Computed values

formula & space group & functional & remark & result \\
\hline
Ba2VO4 & Fmmm & r2SCAN meta-GGA & - & unit cell volume (28 atoms) 424.7 Å³ \\
rock-salt RbI & Fm-3m & PBE0 & - & unit cell volume (8 atoms) 412.7 Å³ \\
rock-salt lithium bromide & Fm-3m & PET-MAD (a learned potential that was trained on r2SCAN), at its own relaxed structure and not DFT's & - & unit cell volume (Z = 4) 163.6 Å³ \\
Gd3Cd7 & Cmmm & HSEsol & - & unit cell volume (Z = 2) 466.1 Å³ \\
Hf3CrMn2Si6 & Immm & GGA-PBE & - & unit cell volume 694.1 Å³; number of formula units Z 4; volume per atom 14.46 Å³ \\
BaSrBeAs2 & Cm & HSE06 hybrid DFT & - & unit cell volume 574.4 Å³; number of formula units Z 4 \\
SrRu2Si2 & I4/mmm & r2SCAN meta-GGA & - & unit cell volume (Z = 2) 183.5 Å³; volume per atom 18.35 Å³ \\
ZrTa5Pd2Zn4 & I4/mmm & r2SCAN meta-GGA & - & unit cell volume 396.0 Å³; number of atoms in the cell 24; volume per atom 16.50 Å³ \\
AlB2 & I41/amd & r2SCAN meta-GGA & - & unit cell volume 99.60 Å³; number of atoms in the cell 12 \\
B2Al2NP3 & C2 & GGA-PBEsol & - & unit cell volume (16 atoms) 211.0 Å³; volume per atom 13.19 Å³ \\
PdRh2 & P-3m1 & DFT-LDA & - & unit cell volume 40.69 Å³; number of atoms in the cell 3 \\
Ni3TiS5 & P-3m1 & GGA-PBE & - & unit cell volume (18 atoms) 313.9 Å³ \\
Au3Cu3P2S8 & P1 & HSE06 hybrid DFT & - & unit cell volume (Z = 1) 324.2 Å³ \\
rock-salt niobium carbide & Fm-3m & SOGGA & - & unit cell volume 87.37 Å³; number of formula units Z 4; volume per atom 10.92 Å³ \\
NaLi2Gd2AlSi2O8F4 & Ibca & HSE06 hybrid DFT & - & unit cell volume 1754 Å³; number of formula units Z 8 \\
Al4PAs3 & Pmm2 & GFN1-xTB (tight binding) & - & unit cell volume 172.4 Å³; number of formula units Z 1 \\
ScN & P-6m2 & DFT-LDA & - & unit cell volume (Z = 1) 22.30 Å³ \\
CaYSe2 & R-3m & GGA-PBEsol & - & unit cell volume (hexagonal axes, 12 atoms) 286.8 Å³ \\
MoTcF7 & C2 & r2SCAN+U & - & unit cell volume 487.1 Å³; number of formula units Z 4; volume per atom 13.53 Å³ \\
TiW2NbC4 & Pmm2 & r2SCAN+SOC & - & unit cell volume 83.95 Å³; number of formula units Z 1 \\
Sr2TaN3 & C2/c & r2SCAN meta-GGA & - & unit cell volume 853.4 Å³; number of atoms in the cell 48; volume per atom 17.78 Å³ \\
Cu6BiSbSe8 & Amm2 & GGA-PBEsol & - & unit cell volume 725.2 Å³; number of atoms in the cell 32 \\
V2Mo2O11 & R-3m & r2SCAN+U & - & unit cell volume (hexagonal axes, 45 atoms) 633.1 Å³ \\
BaMn6Ni2Al3 & P6/mmm & GGA-PBE & - & unit cell volume (12 atoms) 205.7 Å³ \\
Sr3Ta2O8 & C2/c & r2SCAN meta-GGA & - & unit cell volume 795.6 Å³; number of formula units Z 4 \\
Ca2Y4Au4ZnAgIn6 & Imm2 & PET-MAD-S 1.6 (machine-learned potential) & - & unit cell volume (Z = 2) 824.0 Å³ \\
Al5N2PAs2 & R3m & MACE-MPA-0 (machine-learned potential) & - & unit cell volume (hexagonal axes) 516.5 Å³; number of atoms in the cell 30 \\
Bi2SbTe3 & P-3m1 & r2SCAN+rVV10 & - & unit cell volume 411.7 Å³; number of formula units Z 2; volume per atom 34.31 Å³ \\
rock-salt gallium phosphide & - & SG4 & - & unit cell volume 130.2 Å³; number of formula units Z 4 \\
LaYSiS5 & C2/c & r2SCAN+rVV10 & - & unit cell volume 1540 Å³; number of formula units Z 8; volume per atom 24.07 Å³ \\
Ge4SnS3Se2 & Imm2 & HISS & doubtful: it relaxed to a cell whose proportions differ from the given one's by over 8% & unit cell volume 460.0 Å³; number of formula units Z 2 \\
CdHf2Mo & P4/mmm & GGA-PBEsol & - & unit cell volume (4 atoms) 76.89 Å³ \\